Crystal & Space group & Theory & Result \\
\hline
trigonal AlBPSb & P3m1 & r²SCAN & hole eff. mass (directional harmonic avg.) 0.265 mₑ; Voigt–Reuss–Hill shear modulus 64.10 GPa; VRH Young's modulus 156.2 GPa; single-crystal elastic constant C11 190.7 GPa; single-crystal elastic constant C12 48.27 GPa \\
tetragonal LiGaSe$_{2}$ & I$\bar{4}$2d & r²SCAN & hole eff. mass (directional harmonic avg.) 0.484 mₑ \\